Computed values

K2NiF4-type Rb₂MgF₄ in I4/mmm / hybrid DFT (HSE06) / unit cell volume: 231.8 Å³ / number of atoms in the cell: 14
SrAl₂P₂ in P6₃/mmc / DFT (r2SCAN) / unit-cell volume (Z = 2): 227.7 Å³ / volume per atom: 22.77 Å³
BaB₂S₄ in Cc / DFT (r2SCAN) / unit cell volume: 650.7 Å³ / number of formula units Z: 4
AuCd in P4/mmm / AM05 / cell volume V (Z = 1): 36.64 Å³
ScIr3C in Pm-3m / DFT (PBEsol) / unit cell volume: 68.71 Å³ / number of formula units Z: 1 / volume per atom: 13.74 Å³
ThGeSe₃ in P2₁/m / r2SCAN+D4 / volume of the unit cell (10 atoms): 258.4 Å³
LiO₂Br in Cmcm / HSE06+D3(BJ) / cell volume V (16 atoms): 228.1 Å³
RbPoO₃ in Pm3̄m / DFT (r2SCAN) / unit cell volume (5 atoms): 77.95 Å³ / volume per atom: 15.59 Å³
Ti₃Pb in P6₃/mmc / EAM (force field) / unit cell volume (Z = 2): 177.1 Å³ / volume per atom: 22.14 Å³
SbNbO4 in C2/c / DFT (PBEsol) / conventional cell volume (Z = 4): 303.6 Å³
Hf₃Se₂ in I4/mmm / DFT-LDA / unit cell volume: 198.0 Å³ / number of atoms in the cell: 10 / volume per atom: 19.80 Å³
Sr2MgIrO6 in Fm-3m / DFT (r2SCAN) / unit-cell volume: 489.6 Å³ / number of atoms in the cell: 40 / volume per atom: 12.24 Å³
AuIn in P63/mmc / PET-OMat-S (machine-learned potential) / unit-cell volume (Z = 2): 94.24 Å³
CuSbTe₂ in Cmmm / hybrid DFT (HSE06) / conventional cell volume: 203.9 Å³ / number of formula units Z: 2 / volume per atom: 25.48 Å³
Mo2N2ICl5 in P-1 / r2SCAN+D4 / conventional cell volume (20 atoms): 525.8 Å³
Rb₁₆K₇TlRh₈Cl₄₈ in P3̄m1 / HSEsol / cell volume: 2581 Å³ / number of atoms in the cell: 80